DFT results

CaSrBaSeO<sub>6</sub> (No. 216) | PET-OMAD-S+D3(BJ) (machine-learned potential) | cell volume (Z = 4): 515.1 Å³ | volume per atom: 12.88 Å³
TaBiPb<sub>2</sub>O<sub>6</sub> (No. 25) | vdW-DF-cx | cell volume (10 atoms): 168.7 Å³